Compound	Symmetry	Functional	Result	expt.
Tm2O2S	P-3m1	r2SCAN	modulus of elasticity in shear 78.1 GPa; modulus of elasticity 197 GPa; lateral contraction ratio ν 0.26; density 8.61 g cm⁻³; B 139 GPa; universal elastic anisotropy (AU) 0.13	density 8.59 g/cm³ (X-ray)
Mo3Te4	R-3	r2SCAN	modulus of elasticity in shear 14.2 GPa; modulus of elasticity 37.7 GPa; lateral contraction ratio ν 0.33; density 7.17 g cm⁻³; B 36.6 GPa; universal elastic anisotropy (AU) 13	-
K2Pt2Sn	Immm	r2SCAN+rVV10	modulus of elasticity in shear 22 GPa; modulus of elasticity 58 GPa	-
HfZnGaAl	Pmmm	r2SCAN	modulus of elasticity in shear 81.4 GPa; modulus of elasticity 198 GPa; lateral contraction ratio ν 0.22; density 8.73 g cm⁻³; B 118 GPa; universal elastic anisotropy (AU) 0.01	-